DFT results

Compound, Symmetry, System, Theory, Remark, Result, measured
NaCl, -, hole carriers, r2SCAN+SOC, -, absolute Seebeck coefficient S(T = 900 K) at doping level N = 1e+18 cm⁻³ 893 μV K⁻¹; absolute Seebeck coefficient S(T = 900 K) at doping level N = 1e+19 cm⁻³ 695 μV K⁻¹; absolute Seebeck coefficient S(T = 900 K) at doping level N = 1e+20 cm⁻³ 497 μV K⁻¹; absolute Seebeck coefficient S(T = 900 K) at doping level N = 1e+21 cm⁻³ 304 μV K⁻¹, -
LaRhAsF, P4/nmm, -, DFT (r2SCAN), -, bulk modulus 120 GPa, -
Y3Au2In, P4/mmm, -, WC, -, lowest zone-center optical phonon frequency (negative if imaginary) 55.16 1/cm, -
Ti3Te, P1, "Se substituting for Te, 1 in 8", DFT (r2SCAN), -, a 5.303 Å; unit-cell parameter b 7.855 Å; c lattice constant 7.857 Å; mean dopant-site bond length (CN = 9) 2.664 Å; volume change per atom -1.477 %, -
Ge2N2O, Cmc2_1, +1.6% biaxial strain in the (001) plane, DFT-PBEsol, -, lowest zone-center optical phonon frequency (negative if imaginary) 137.8 1/cm; ε_∞ (isotropic average) 4.166; mean long-wavelength refractive index 2.041, "Ge2N2O (phase not stated): refractive index 1.8 (film, GeO2 layer nitrided by long ammonia anneal)"
Zn2VIO7, Pc, -, DFT (r2SCAN), -, second-order elastic constant C11 148 GPa; second-order elastic constant C12 72.2 GPa; second-order elastic constant C13 53.2 GPa; second-order elastic constant C22 110 GPa; second-order elastic constant C23 50.7 GPa; second-order elastic constant C33 112 GPa, -
Co6ZrSi4, P-6m2, -, DFT-PBEsol, -, density of electronic states g(E) within roughly 0.4 eV on either side of the Fermi level 0.651 states/eV per atom, -
TiMoSSe3, P3m1, -0.8% biaxial strain in the (0001) plane, rVV10, -, lowest zone-center optical phonon frequency (negative if imaginary) 23.00 1/cm, -
Y3Fe4GaO12, I-42d, -, r2SCAN+U, -, volume 11.8 Å^3/atom, -
BiHgTeI, P3m1, -, r2SCAN+rVV10, -, principal component of the electric field gradient at the iodine site 16.5 ×10²¹ V/m²; electric field gradient asymmetry η at the iodine nucleus 0.00; absolute value of eQV_zz/h at the iodine nucleus 275 MHz; I NQR frequency ν_NQR (highest line) 82.4 MHz, -
FePt2Ni8, -, "(100) film, about 12 Å thick (on the ordered crystal's own axes)", HSE12s, -, density of electronic states g(E) within roughly 0.2 eV on either side of the Fermi level 0.193 states/eV per atom; spin polarisation near the Fermi level 18.22 %; maximum local spin moment 3.400 Bohr magnetons, -
Ag4Zn5Al2, P2/m, -, DFT (r2SCAN), -, enthalpy of formation 0.03 eV per atom, -
BaPdGa, C2/m, -, DFT (r2SCAN), -, interband part of Im ε(ω) at a photon energy of 3 eV 5.6; interband part of Im ε(ω) at a photon energy of 5 eV 4.4, -
HfZr3Ti3In, P-6m2, 1 + 1 superlattice, hybrid DFT (HSE06), -, density of electronic states g(E) within roughly 0.4 eV on either side of the Fermi level 0.616 states/eV per atom, -
Fr2TlGaCl6, Fm-3m, -, r2SCAN+rVV10, -, E above hull 21 meV per atom; crystal density 4.99 g/cm^3; formation enthalpy with spin-orbit coupling -1.753 eV per atom, -
Sr5Pa3O12, P-62m, -, DFT (r2SCAN), -, first-neighbor distance r(Pa–O) 2.14 Å; first-neighbor distance r(Sr–O) 2.46 Å, -
CaMgSi2O6, C2/c, "O vacancy, site 8f at 0.13 0.1 0.69", r2SCAN with HSE06 band edges, further charges may be stable, charge-state transition level (2+/0) referenced to the VBM 3.68 eV; charge-state transition level (2+/0) under the CBM 2.83 eV, -
K2Li2PbO4, C2/m, -, DFT-PBEsol, -, enthalpy of formation -1.49 eV per atom, -
beta-LaB5O9, -, -, DFT (r2SCAN), -, highest polar longitudinal optical phonon frequency 1488 1/cm, -
La2Cu5Ga3, Ibam, -, DFT (r2SCAN), -, unscreened intraband plasma energy 3.43 eV; smallest eigenvalue of the unscreened plasma frequency tensor 3.26 eV; lowest plasmon frequency 12.92 eV; −Re(ε)/Im(ε) at a wavelength of 633 nm 0.65; solar absorptance at zero transmittance 34 %; T_vis of a 10 nm film 36 %, -
CeSnAsN, R-3m, -, r2SCAN+rVV10, -, E above hull 0.0 meV per atom; E_coh 4.98 eV per atom; crystal density 6.58 g/cm^3; formation enthalpy with spin-orbit coupling -1.061 eV per atom, -
ZnSnBiSb, Cc, -, AM05, -, density of electronic states g(E) within roughly 0.4 eV on either side of the Fermi level 0.090 states/eV per atom, -
LaNiRh2, R-3m, -, DFT (r2SCAN), -, Rh 4d electron count per atom (filled states) 8.3; barycentre of the filled part of the Rh 4d band referenced to the Fermi energy -2.47 eV, -
LaFeCo3B, P6/mmm, -, DFT (r2SCAN), -, principal component of the electric field gradient at the boron site -0.31 ×10²¹ V/m²; electric field gradient asymmetry η at the boron nucleus 0.00; absolute value of eQV_zz/h at the boron nucleus 0.307 MHz; B NQR frequency ν_NQR (highest line) 0.154 MHz, -
SrO2, C2/c, "(110) surface, ending in O over Sr, from the bulk band edges", DFT (r2SCAN), -, surface EA 1.68 eV, -
K2PbThS4, P2/m, -, r2SCAN+rVV10, -, principal component of the electric field gradient at the lead site 6.43 ×10²¹ V/m²; electric field gradient asymmetry η at the lead nucleus 0.17; principal component of the electric field gradient at the thorium site 19.5 ×10²¹ V/m²; electric field gradient asymmetry η at the thorium nucleus 0.68; absolute value of eQV_zz/h at the thorium nucleus 1464 MHz; Th NQR frequency ν_NQR (highest line) 408 MHz, -
Au2Ag2Ga, P4/mbm, -, DFT (r2SCAN), doubtful: two programs disagree under PBEsol, index of refraction at 193 nm 1.148, -
SnH4, C2/c, -, r2SCAN+rVV10, -, E above hull 259 meV per atom; E_coh 2.31 eV per atom; crystal density 2.78 g/cm^3; formation enthalpy with spin-orbit coupling 0.256 eV per atom, -
PbHfS3, R3m, -, RPA@r2SCAN, -, relative energy E_rel (reference: Pm-3m structure) -98.90 meV per atom, -
Ca2LaTaN4, Pmn2_1, -, hybrid DFT (HSE06), -, electronic dielectric constant 5.03; index of refraction 2.24; Δn 0.114; optical reflectivity at photon energies below E_g 0.147; clamped-ion polarisability 19.3 Å³ per formula unit, -
AgCN, R3m, -, r2SCAN+rVV10, -, electron effective mass in the ab plane 1.0 m_0; conduction-band effective mass along c 0.37 m_0, -
Ge5SSe3Te, R3m, -1% biaxial strain in the (0001) plane, r2SCAN+SOC, doubtful: the gap is so narrow that the bands may be crossed or inverted, calculated minimum direct band gap 0.742 eV, -